* BaMg$_2$FeH$_6$ (barium magnesium iron hydride) (space group P$\bar{3}$m1, trigonal): DFT (r2SCAN) cell volume V (10 atoms) 123.3 Å³
* ScAuV2O7 (space group C2): hybrid DFT (HSE06) cell volume V 305.9 Å³, number of atoms in the cell 22
* LiVN$_2$ (lithium vanadium nitride) (space group I$\bar{4}$2d, tetragonal): DFT (r2SCAN) cell volume V (16 atoms) 179.8 Å³
* Al$_2$PAs (space group P$\bar{4}$m2, tetragonal): DFT (PBEsol) cell volume V 86.48 Å³, number of formula units Z 1
* Cd$_2$SnS$_3$ (cadmium tin sulfide) (space group P$\bar{3}$m1, trigonal): PET-OMat-S (machine-learned potential) cell volume V 133.4 Å³, number of formula units Z 1, volume per atom 22.24 Å³
* NiCu$_3$Al$_3$ intermetallic (space group R3m, rhombohedral): EAM (force field) (remark: doubtful: it relaxed to a cell whose proportions differ from the given one's by over 8%) cell volume V (hexagonal axes) 292.2 Å³, number of formula units Z 3, volume per atom 13.91 Å³
* GaNaGeO$_4$ (space group I$\bar{4}$, tetragonal): DFT (r2SCAN) cell volume V 199.7 Å³, number of formula units Z 2
* K$_2$PdC$_2$ (potassium palladium carbide) (space group P$\bar{3}$m1, trigonal): DFT (r2SCAN) cell volume V 118.8 Å³, number of formula units Z 1, volume per atom 23.77 Å³
* Na$_2$PtH$_6$ (sodium platinum hydride) (space group Fm$\bar{3}$m, cubic): rVV10 cell volume V (Z = 4) 383.4 Å³
* vanadium disulfide (space group P6$_3$/mmc, hexagonal): PBE+D3(BJ) cell volume V 98.35 Å³, number of atoms in the cell 6
* Au3Cu (space group Pm-3m): MACE-MPA-0 (machine-learned potential) cell volume V 66.87 Å³, number of atoms in the cell 4, volume per atom 16.72 Å³
* CdCa$_2$IBr$_5$ (space group Cm, monoclinic): rVV10 cell volume V 587.4 Å³, number of formula units Z 2, volume per atom 32.63 Å³